DFT results

Mg4PdPtGe2 in P-6m2, No. 187 | r2SCAN meta-GGA | bulk modulus: 91 GPa
TaRuCoMg in F-43m | PET-OMat-S (machine-learned potential) | bulk modulus: 186 GPa
Gd3Pd4Zn4 in Immm | r2SCAN meta-GGA | bulk modulus: 99 GPa
Ti2MoIr in Fm-3m, No. 225 | DFT (PBEsol) | bulk modulus: 227 GPa
Ba2Y3S6 in C2/m | r2SCAN+rVV10 | bulk modulus: 58 GPa
La5YNi4Au4 in P-1, No. 2 | MACE-MPA-0 (machine-learned potential) | bulk modulus: 63 GPa
CaHf2Zr3N6 in C2/m | r2SCAN meta-GGA | bulk modulus: 239 GPa
Ti2VMo2 in R-3m | PET-OMAD-S (machine-learned potential) | bulk modulus: 166 GPa
NdAc3Be4O10 in P1, No. 1 | r2SCAN meta-GGA | bulk modulus: 146 GPa
WMnB2 in Amm2, No. 38 | r2SCAN meta-GGA | bulk modulus: 277 GPa
Rh2GaSn in P4/mmm, No. 123 | r2SCAN meta-GGA | bulk modulus: 183 GPa
HfZr3Si2 in Fmm2 | r2SCAN meta-GGA | bulk modulus: 136 GPa
ScNi in Pm-3m | r2SCAN meta-GGA | bulk modulus: 117 GPa
YSn2 in Cmcm, No. 63 | r2SCAN meta-GGA | bulk modulus: 63 GPa
K4P4O12·2H2O in P-1 | r2SCAN meta-GGA | bulk modulus: 26 GPa
Ba4Cu2O7 in Cmmm | r2SCAN meta-GGA | bulk modulus: 48 GPa
HfZrZn4 in F-43m, No. 216 | r2SCAN meta-GGA | bulk modulus: 118 GPa
MnNi7As2 in I4/mmm, No. 139 | r2SCAN meta-GGA | bulk modulus: 169 GPa
LaBi3Se6 in P21/m | r2SCAN+rVV10 | bulk modulus: 40 GPa
C3H12NNaO8P2 in P-1, No. 2 | r2SCAN+rVV10 | bulk modulus: 32 GPa
LaRhBi in P-62m | r2SCAN meta-GGA | bulk modulus: 92 GPa
La6GeSb2Te3 in C2/m, No. 12 | r2SCAN+rVV10 | bulk modulus: 59 GPa
Sr4GaSb4 in P4_2/nmc, No. 137 | r2SCAN+rVV10 | bulk modulus: 38 GPa
Sr2Ca2SbAsO in I4mm | r2SCAN+rVV10 | bulk modulus: 54 GPa
Ba3Sb4 in Fdd2, No. 43 | r2SCAN+rVV10 | bulk modulus: 31 GPa
PdInSb in P4_2/mmc, No. 131 | r2SCAN meta-GGA | bulk modulus: 89 GPa
Sc2Mg2CuAgAu2 in P-4m2, No. 115 | r2SCAN meta-GGA | bulk modulus: 96 GPa
Cd4SSeTe2 in P-42m, No. 111 | DFT (PBEsol) | bulk modulus: 48 GPa
Y3Zr in P-6m2, No. 187 | r2SCAN meta-GGA | bulk modulus: 50 GPa
BaSb2 in P2_1/m, No. 11 | r2SCAN+rVV10 | bulk modulus: 34 GPa
ZnPb2SnS4 in C2/m, No. 12 | PET-OMat-S (machine-learned potential) (remark: doubtful: it relaxed to a cell whose proportions differ from the given one's by over 8%) | bulk modulus: 23 GPa
NiAs-type PtSn | r2SCAN meta-GGA | bulk modulus: 145 GPa